{"compound": "TmPdSn", "space_group": "Pnma", "method": "r²SCAN", "unit cell volume (Z = 4) [Å³]": 255.8}
{"compound": "FeCoTe2", "space_group": "Imm2", "method": "GGA-PBEsol", "unit cell volume (16 atoms) [Å³]": 273.7}
{"compound": "Cu2NiIn", "space_group": "P4/mmm", "method": "DFT-LDA", "unit cell volume [Å³]": 51.06, "number of formula units Z": 1, "volume per atom [Å³]": 12.76}
{"compound": "ZrTa2C3", "space_group": "Immm", "method": "GGA-PBE", "unit cell volume [Å³]": 141.0, "number of atoms in the cell": 12}
{"compound": "La3ZrN4", "space_group": "R-3m", "method": "r²SCAN", "unit cell volume (hexagonal axes) [Å³]": 396.5, "number of formula units Z": 3, "volume per atom [Å³]": 16.52}
{"compound": "LaZrNi4Ga2", "space_group": "P-6m2", "method": "r²SCAN", "unit cell volume (8 atoms) [Å³]": 129.0}
{"compound": "ZrVO3(PO4)", "space_group": "R3", "method": "r2SCAN+U", "unit cell volume (hexagonal axes) [Å³]": 524.4, "number of formula units Z": 3}
{"compound": "BiOI", "space_group": "P4/nmm", "method": "HSE", "unit cell volume [Å³]": 159.5, "number of formula units Z": 2}
{"compound": "La2RuTiO6", "space_group": "P4/mmm", "method": "GGA-PBEsol", "unit cell volume [Å³]": 120.3, "number of formula units Z": 1}
{"compound": "KNbTeO6", "space_group": "Pnma", "method": "r2SCANh", "unit cell volume [Å³]": 539.3, "number of atoms in the cell": 36}
{"compound": "PbGeSTe", "space_group": "R3m", "method": "GGA-PBEsol", "unit cell volume (hexagonal axes) [Å³]": 311.9, "number of formula units Z": 3, "volume per atom [Å³]": 25.99}
{"compound": "BaCaAg2P2", "space_group": "P-3m1", "method": "r²SCAN", "unit cell volume (6 atoms) [Å³]": 139.9}
{"compound": "CsRb5Au2Br4", "space_group": "C2/m", "method": "r²SCAN", "unit cell volume (24 atoms) [Å³]": 1030}
{"compound": "K3RbAg2Bi2", "space_group": "Pm", "method": "LC-ωPBE", "unit cell volume (8 atoms) [Å³]": 290.5}
{"compound": "LiCa2PSe", "space_group": "P4/mmm", "method": "MACE-MPA-0 (machine-learned potential)", "unit cell volume (5 atoms) [Å³]": 131.5}
{"compound": "Li3MnO4", "space_group": "Pnma", "method": "r2SCAN+U", "unit cell volume (32 atoms) [Å³]": 337.9, "volume per atom [Å³]": 10.56}